Calculated properties

Calculations on CuMn2(AsO4)2 in P-1 with r2SCAN+U yield an E$_{hull}$ of 0.0 meV atom⁻¹ and a mass density of 4.53 g/cm3.
With r2SCAN+rVV10, we obtain for RbPaF$_6$ in Cmme, No. 67 an E$_{hull}$ of 123 meV atom⁻¹, a cohesive energy E$_c$ of 5.42 eV per atom, a mass density of 4.85 g/cm3 and a formation energy with SOC of -3.805 eV per atom.
With r2SCAN+rVV10, we obtain for TlTcBr$_6$ in C2/m, No. 12 an E$_{hull}$ of 59 meV atom⁻¹, a cohesive energy E$_c$ of 2.82 eV per atom, a mass density of 5.37 g/cm3 and a formation energy with SOC of -0.564 eV per atom.
With r2SCAN+U, we obtain for Mg$_{14}$ZnVO$_{16}$ in P4/mmm, No. 123 an E$_{hull}$ of 25 meV atom⁻¹ and a mass density of 3.94 g/cm3.
Calculations on CsZnRuF6 in Imma with r²SCAN yield an E$_{hull}$ of 25 meV atom⁻¹, a cohesive energy E$_c$ of 3.95 eV per atom and a mass density of 4.75 g/cm3.
Calculations on Li$_2$AgNiCl$_6$ in P1, No. 1 with r2SCAN+U yield an E$_{hull}$ of 45 meV atom⁻¹ and a mass density of 3.26 g/cm3.
Calculations on EuDy$_2$S$_4$ in Pnma, No. 62 with r²SCAN (remark: 4f levels left out) yield an E$_{hull}$ of 0.0 meV atom⁻¹, a mass density of 5.99 g/cm3 and a total magnetization excluding the 4f moments of dysprosium of 0.00 μB per formula unit.
Calculations on Sr$_2$MnSbO$_6$ in I4/m, No. 87 with r2SCAN+U yield an E$_{hull}$ of 0.0 meV atom⁻¹, a mass density of 5.95 g/cm3 and a formation energy with SOC of -2.530 eV per atom.
Calculations on K$_6$CdTe$_4$ in P6$_3$mc, No. 186 with r2SCAN+rVV10 yield an E$_{hull}$ of 0.0 meV atom⁻¹, a cohesive energy E$_c$ of 2.69 eV per atom, a mass density of 3.29 g/cm3 and a formation energy with SOC of -1.147 eV per atom.
With r2SCAN+U, we obtain for CaMnF4 in C2/c an E$_{hull}$ of 12 meV atom⁻¹ and a mass density of 3.62 g/cm3.
With r2SCAN+rVV10, we obtain for AgGaSnS4 in I-4 an E$_{hull}$ of 37 meV atom⁻¹, a cohesive energy E$_c$ of 3.68 eV per atom, a mass density of 4.26 g/cm3 and a formation energy with SOC of -0.539 eV per atom.
Calculations on Ca3InAs3 in Pnma with r2SCAN+rVV10 yield an E$_{hull}$ of 0.0 meV atom⁻¹, a cohesive energy E$_c$ of 3.83 eV per atom and a mass density of 4.27 g/cm3.